Computed values

| Formula | Symmetry | Theory | Quadrupole coupling size (Sc) [MHz] | Highest NQR line (Sc) [MHz] | Field gradient Vzz (F) [×10²¹ V/m²] | Field gradient's asymmetry (F) |
|---|---|---|---|---|---|---|
| KHgScF6 | P-31c | r2SCAN | 7.82 | 1.68 | 5.06 | 0.69 |